Calculations on interstitial O in Zr3NbC4 [R-3m] with r2SCAN yield a net cell magnetic moment change ΔM for one added O atom of 0.00 Bohr magnetons.